Calculated properties

Task: estimate the DFT-PBEsol result for Co₅In₃ (Im3̄m, no. 229).
Answer: formation energy 0.21 eV per atom

Task: estimate the DFT-r2SCAN result for CeScSi (I4/mmm).
Answer: formation energy -0.65 eV per atom